First-principles data

Q: What does HSE06 give for Br2Cl5Mg2Rb3 in #139?
A: The computed minimum direct band gap is 5.81 eV and the computed band gap with SOC is 5.68 eV.

Q: What does r2SCAN give for the holmium indium germanide Ho11In6Ge4 in #139?
A: The average QTAIM atomic volume of Ho is 18.6 Å3, the average QTAIM atomic volume of In is 31.9 Å3 and the average QTAIM atomic volume of Ge is 32.3 Å3.

Q: What does r2SCAN+rVV10 give for At6KRb5 in #12?
A: The average QTAIM atomic volume of Rb is 31.2 Å3, the average QTAIM atomic volume of K is 24.2 Å3 and the average QTAIM atomic volume of At is 71.0 Å3.

Task: estimate the r2SCAN result for the calcium gold germanide Ca3Au4Ge2 in #12.
Answer: R at λ = 450 nm 47 %, R at λ = 550 nm 53 %, R at λ = 633 nm 56 % and R at λ = 650 nm 57 %

Task: estimate the r2SCAN+rVV10 with HSE06 band edges result for neodymium oxide (01-11) (P-3m1) grown on silicon(111) (Fd-3m), lattice match 2 (remark: 4f levels left out).
Answer: Ev(Nd2O3) - Ev(Si) -3.07 eV and Ec(Nd2O3) - Ec(Si) 1.08 eV

Q: What does PBEsol give for a neutral sulfur vacancy defect (site 2 of 2) in magnesium zinc sulfide MgZnS2 in #33 (32-atom cell, μi = μi(pure element))?
A: The formation enthalpy is 3.91 eV.

Task: estimate the r2SCAN result for the Pt-Sn compound Pt5Sn2 in #123.
Answer: Pt 5d partial density of states at the Fermi level per eV per Pt atom 0.17, Sn 5s partial density of states at the Fermi level per eV per Sn atom 0.017 and Sn 5p partial density of states at the Fermi level per eV per Sn atom 0.14

Task: estimate the r2SCAN+U result for the lithium manganese oxide Li6Mn5O10 in #8.
Answer: ΔHf -2.08 eV atom⁻¹

Task: estimate the LDA result for RuPt in P4/mmm (+1.8% shear strain between [100] and [001]).
Answer: lowest optical phonon frequency at Γ (imaginary shown as negative) 163.3 cm⁻¹

Task: estimate the r2SCAN result for apatite-type strontium chlorovanadate.
Answer: specific heat cv at 298 K 0.500 J/g·K

Task: estimate the r2SCAN result for amorphous Ge0.9Mg0.1O1.9 on GaN (remark: a learned potential made the glass).
Answer: gate insulator density ρ_ins 3.625 g/cm3 and insulator's high-frequency relative permittivity ε∞ 2.643

Q: What does PBEsol give for SrMg3SnN4 in Cm (remark: doubtful)?
A: The static dielectric constant κ is 20.4.

Task: estimate the r2SCAN result for B2CoN2NiY2 in #115.
Answer: second-order elastic constant C11 313 GPa, second-order elastic constant C12 155 GPa, second-order elastic constant C13 126 GPa, second-order elastic constant C33 368 GPa, second-order elastic constant C44 117 GPa and second-order elastic constant C66 162 GPa

Q: What does r2SCAN give for tetragonal Fe3B in I-4 (at 300 K) (remark: metallic, and in good metals electrons carry most of the heat; the lattice part leaves out scattering by electrons, so may be too high)?
A: The lattice contribution to the thermal conductivity parallel to a is 9.6 W m⁻¹ K⁻¹, the lattice contribution to the b-axis thermal conductivity is 9.6 W m⁻¹ K⁻¹ and the lattice thermal conductivity κl in the c direction is 11 W m⁻¹ K⁻¹.

Task: estimate the r2SCAN result for LaYGe in Cm.
Answer: magnetic moment 0.00 μB/atom

Task: estimate the SevenNet-l3i5 (machine-learned potential) result for Li6Cu2In in Immm.
Answer: ΔHf -0.12 eV atom⁻¹